{"compound": "C4HN7O3", "space_group": "P21/c", "method": "r2SCAN+rVV10", "hole effective mass along the b axis [m_0]": 3.2, "hole effective mass at 27° from the normal to the bc plane [m_0]": 15}
{"compound": "NaLiTcF6", "space_group": "P-31c", "method": "r2SCAN", "hole effective mass in the ab plane [m_0]": 32, "hole eff. mass (c direction) [m_0]": 43}